First-principles data

r²SCAN + spin-orbit coupling predicts that electrons in the conduction band of Cs3OCl (space group #62) has a Seebeck coefficient α for a doping density of 1e+18/cm³ at 600 K of -466 μV K⁻¹, a Seebeck coefficient α for a doping density of 1e+19/cm³ at 600 K of -272 μV K⁻¹ and a Seebeck coefficient α for a doping density of 1e+20/cm³ at 600 K of -114 μV K⁻¹.
r²SCAN + spin-orbit coupling predicts that hole-type charge carriers in Bi2Ni4Ti3Sb2 (space group #121) (remark: The undoped crystal's own electrons and holes change the coefficient by 10 μV/K or more up to 10¹⁹ per cm³ at 600 K and up to 10²⁰ at 900 K, and the second set's often at heavier doping and lower temperature too. Those values, of which some even have their sign reversed, hang on the gap, and on giving electrons and holes the same relaxation time. HSE06 gives these bands a gap of 0.63 eV) has a Seebeck coefficient α for a doping density of 1e+18/cm³ at 600 K of 276 μV K⁻¹, a Seebeck coefficient α for a doping density of 1e+19/cm³ at 600 K of 439 μV K⁻¹, a Seebeck coefficient α for a doping density of 1e+20/cm³ at 600 K of 256 μV K⁻¹ and a Seebeck coefficient α for a doping density of 1e+21/cm³ at 600 K of 107 μV K⁻¹.
r²SCAN + spin-orbit coupling gives hole-type charge carriers in HgKAs (space group #194) (remark: The undoped crystal's own electrons and holes change the coefficient by 10 μV/K or more up to 10²⁰ per cm³ at 300 K, up to 10²⁰ at 600 K and up to 10²⁰ at 900 K, and the second set's often at heavier doping and lower temperature too. Those values, of which some even have their sign reversed, hang on the gap, and on giving electrons and holes the same relaxation time. r2SCAN usually makes a gap too narrow) a Seebeck coefficient α for a doping density of 1e+18/cm³ at 600 K of -77 μV K⁻¹, a Seebeck coefficient α for a doping density of 1e+19/cm³ at 600 K of -57 μV K⁻¹, a Seebeck coefficient α for a doping density of 1e+20/cm³ at 600 K of 109 μV K⁻¹ and a Seebeck coefficient α for a doping density of 1e+21/cm³ at 600 K of 53 μV K⁻¹.
r²SCAN + spin-orbit coupling predicts that electrons in the conduction band of TaAg3Se2S2 (space group #35) has a Seebeck coefficient α for a doping density of 1e+18/cm³ at 600 K of -707 μV K⁻¹, a Seebeck coefficient α for a doping density of 1e+19/cm³ at 600 K of -509 μV K⁻¹, a Seebeck coefficient α for a doping density of 1e+20/cm³ at 600 K of -312 μV K⁻¹ and a Seebeck coefficient α for a doping density of 1e+21/cm³ at 600 K of -118 μV K⁻¹.
r²SCAN + spin-orbit coupling predicts that hole-type charge carriers in ZrBa4O6 (space group #167) has a Seebeck coefficient α for a doping density of 1e+18/cm³ at 600 K of 688 μV K⁻¹, a Seebeck coefficient α for a doping density of 1e+19/cm³ at 600 K of 490 μV K⁻¹, a Seebeck coefficient α for a doping density of 1e+20/cm³ at 600 K of 298 μV K⁻¹ and a Seebeck coefficient α for a doping density of 1e+21/cm³ at 600 K of 135 μV K⁻¹.
HSE06 + spin-orbit coupling gives hole-type charge carriers in Sc2S3 (space group #15) a Seebeck coefficient α for a doping density of 1e+18/cm³ at 600 K of 579 μV K⁻¹, a Seebeck coefficient α for a doping density of 1e+19/cm³ at 600 K of 385 μV K⁻¹, a Seebeck coefficient α for a doping density of 1e+20/cm³ at 600 K of 218 μV K⁻¹ and a Seebeck coefficient α for a doping density of 1e+21/cm³ at 600 K of 116 μV K⁻¹.
HSE06 + spin-orbit coupling gives electrons in the conduction band of BaSiF6 (space group #166) a Seebeck coefficient α for a doping density of 1e+18/cm³ at 600 K of -493 μV K⁻¹, a Seebeck coefficient α for a doping density of 1e+19/cm³ at 600 K of -297 μV K⁻¹ and a Seebeck coefficient α for a doping density of 1e+20/cm³ at 600 K of -123 μV K⁻¹.
r²SCAN + spin-orbit coupling predicts that hole-type charge carriers in ordered Ba0.5Sr0.5AgP (space group #164) (remark: The undoped crystal's own electrons and holes change the coefficient by 10 μV/K or more up to 10¹⁹ per cm³ at 600 K and up to 10¹⁹ at 900 K, and the second set's often at heavier doping and lower temperature too. Those values hang on the gap, and on giving electrons and holes the same relaxation time. r2SCAN usually makes a gap too narrow. HSE06 gives these bands a gap of 0.72 eV) has a Seebeck coefficient α for a doping density of 1e+18/cm³ at 600 K of 250 μV K⁻¹, a Seebeck coefficient α for a doping density of 1e+19/cm³ at 600 K of 272 μV K⁻¹ and a Seebeck coefficient α for a doping density of 1e+20/cm³ at 600 K of 116 μV K⁻¹.